Compound & Space group & Functional & Result \\
\hline
Fe4Co2PtNi3 & Amm2 & r2SCAN & volume of the conventional unit cell (Z = 2) 234.0 Å³; volume per atom 11.70 Å³ \\
CaMg$_2$Se$_3$ & P-3m1 & PBEsol+D3 & unit-cell volume (Z = 1) 131.1 Å³ \\